We ran DFT-r2SCAN on Sr₂NiAu₃Sn₄ [#115] and found that its unit-cell volume (Z = 1) is 241.8 Å³.
When RbLaPdO3 [C2/m] is calculated with DFT-r2SCAN, the unit cell volume (Z = 4) is 406.6 Å³.